Calculated properties

LiTaS3 (Pnma) was studied in r2SCAN meta-GGA, where its maximum distance from Li to its first-shell neighbors equals 2.490 Å.